First-principles data

When Sr2PdPt3Zn4 (space group P-4m2, #115) is calculated with r2SCAN meta-GGA, the shear modulus is 27.7 GPa, the Young's modulus is 75.8 GPa, the Poisson ratio is 0.37, the density is 9.64 g/cm³, the hydrostatic bulk modulus is 94.6 GPa and the universal anisotropy index is 0.58.

When Ba4AsP (space group P4/mmm) is calculated with r²SCAN+rVV10, the shear modulus is 11.8 GPa, the Young's modulus is 31.4 GPa, the Poisson ratio is 0.33, the density is 4.73 g/cm³, the hydrostatic bulk modulus is 30.5 GPa and the universal anisotropy index is 1.4.

We ran r2SCAN meta-GGA on LaCo (space group P63/mmc) and found that its shear modulus is 23.1 GPa, its Young's modulus is 61.3 GPa, its Poisson ratio is 0.32, its density is 7.02 g/cm³, its hydrostatic bulk modulus is 57.9 GPa and its universal anisotropy index is 1.2.

When CoGa4Al (space group I4/mcm, #140) is calculated with r2SCAN meta-GGA, the shear modulus is 42.6 GPa, the Young's modulus is 112 GPa, the Poisson ratio is 0.32, the density is 6.58 g/cm³, the hydrostatic bulk modulus is 98.8 GPa and the universal anisotropy index is 0.70.

When ScHfTiB6 (space group P-6m2, #187) is calculated with r²SCAN+rVV10, the shear modulus is 247 GPa and the Young's modulus is 551 GPa.

We ran r²SCAN+U on Li2MnSiO4 (dilithium manganese silicate) (space group Pc, #7) and found that its shear modulus is 42.2 GPa, its Young's modulus is 109 GPa, its Poisson ratio is 0.29, its density is 3.14 g/cm³, its hydrostatic bulk modulus is 88.1 GPa and its universal anisotropy index is 0.06.

We ran r2SCAN meta-GGA on YSc2ZrS4 (space group P2/m, #10) and found that its shear modulus is 55.3 GPa, its Young's modulus is 142 GPa, its Poisson ratio is 0.29, its density is 4.46 g/cm³, its hydrostatic bulk modulus is 112 GPa and its universal anisotropy index is 2.5.

We ran r2SCAN meta-GGA on Cs3CuSiSe4 (space group Cm, #8) and found that its shear modulus is 8 GPa and its Young's modulus is 20 GPa.

We ran r²SCAN+U on Rb2LiFeF6 (space group Fm-3m, #225) and found that its shear modulus is 23 GPa and its Young's modulus is 59 GPa.

We ran r2SCAN meta-GGA on Sc8C2N3 (space group C2/m, #12) and found that its shear modulus is 89.3 GPa, its Young's modulus is 216 GPa, its Poisson ratio is 0.21, its density is 3.61 g/cm³, its hydrostatic bulk modulus is 124 GPa and its universal anisotropy index is 0.23.

When Mn5Sb(PO4)6 (space group P1, #1) is calculated with r²SCAN+U, the shear modulus is 47.1 GPa, the Young's modulus is 126 GPa, the Poisson ratio is 0.34, the density is 3.58 g/cm³, the hydrostatic bulk modulus is 127 GPa and the universal anisotropy index is 0.40.

When V4MnFe (space group C2/m, #12) is calculated with r2SCAN meta-GGA, the shear modulus is 82.0 GPa, the Young's modulus is 194 GPa, the Poisson ratio is 0.19, the density is 6.80 g/cm³, the hydrostatic bulk modulus is 102 GPa and the universal anisotropy index is 0.18.

We ran r²SCAN+rVV10 on C10H12N2O4Zn (space group P2/c, #13) and found that its shear modulus is 8.7 GPa, its Young's modulus is 23.0 GPa, its Poisson ratio is 0.31, its density is 1.91 g/cm³, its hydrostatic bulk modulus is 18.2 GPa and its universal anisotropy index is 4.5.

We ran r²SCAN+rVV10 on Ge2As2Se5 (space group P-3m1, #164) and found that its shear modulus is 27.8 GPa, its Young's modulus is 69.2 GPa, its Poisson ratio is 0.24, its density is 5.65 g/cm³, its hydrostatic bulk modulus is 41.3 GPa and its universal anisotropy index is 0.79.

When Zr2NbCo2 (space group Immm, #71) is calculated with r2SCAN meta-GGA, the shear modulus is 43.4 GPa, the Young's modulus is 119 GPa, the Poisson ratio is 0.38, the density is 7.75 g/cm³, the hydrostatic bulk modulus is 160 GPa and the universal anisotropy index is 0.31.

When Mn11Si5 (space group Pm-3m) is calculated with r2SCAN meta-GGA, the shear modulus is 101 GPa, the Young's modulus is 261 GPa, the Poisson ratio is 0.30, the density is 6.96 g/cm³, the hydrostatic bulk modulus is 214 GPa and the universal anisotropy index is 1.2.

As measured, WO3 (P21/c) has a bulk modulus of 27 GPa. As measured, WO3 (monoclinic, P21/c) has a density of 7.2 g/cm³. We ran r2SCAN meta-GGA on WO3 (space group P212121) and found that its shear modulus is 51.3 GPa, its Young's modulus is 110 GPa, its Poisson ratio is 0.07, its density is 7.24 g/cm³, its hydrostatic bulk modulus is 40.1 GPa and its universal anisotropy index is 0.52.

When Y2ScHf3N6 (space group C2/m) is calculated with r2SCAN meta-GGA, the shear modulus is 169 GPa, the Young's modulus is 406 GPa, the Poisson ratio is 0.20, the density is 9.37 g/cm³, the hydrostatic bulk modulus is 228 GPa and the universal anisotropy index is 0.04.

When Ca4Ta2O9 (space group P-3c1, #165) is calculated with r2SCAN meta-GGA, the shear modulus is 57 GPa and the Young's modulus is 148 GPa.

We ran r²SCAN+U on V4O9 (space group Pnma, #62) and found that its shear modulus is 46.5 GPa and its Young's modulus is 123 GPa.

We ran r2SCAN meta-GGA on Co3Zn2 (space group P41212) and found that its shear modulus is 66 GPa and its Young's modulus is 174 GPa.

Measurements on LiNbO3 (R3c) find a Young's modulus of 170 GPa, a density of 4700 kg/m³ (single crystal, trigonal 3m) and a bulk modulus of 112 GPa. Measurements on LiNbO3 (trigonal, R3c) find a shear modulus of 66.86 GPa (single crystal, 298 K, Hill average of single-crystal constants, adiabatic, ultrasonic pulse) and a Poisson's ratio of 0.261 (single crystal, 298 K, Hill average of single-crystal constants, adiabatic, ultrasonic pulse). We ran r2SCAN meta-GGA on LiNbO3 (lithium metaniobate) (space group P4mm, #99) and found that its shear modulus is 59.3 GPa, its Young's modulus is 151 GPa, its Poisson ratio is 0.28, its density is 3.91 g/cm³, its hydrostatic bulk modulus is 104 GPa and its universal anisotropy index is 1.7.

When La2YMgC (space group P4/mmm, #123) is calculated with r2SCAN meta-GGA, the shear modulus is 34.6 GPa, the Young's modulus is 85.7 GPa, the Poisson ratio is 0.24, the density is 4.73 g/cm³, the hydrostatic bulk modulus is 53.8 GPa and the universal anisotropy index is 0.08.

Measurements on Na4SnS4 (P-421c) find a density of 2.64 g/cm³ (tetragonal, experimental density). When Na4SnS4 (sodium orthothiostannate) (space group P-421c, #114) is calculated with r2SCAN meta-GGA, the shear modulus is 12.0 GPa, the Young's modulus is 31.1 GPa, the Poisson ratio is 0.30, the density is 2.64 g/cm³, the hydrostatic bulk modulus is 25.1 GPa and the universal anisotropy index is 0.71.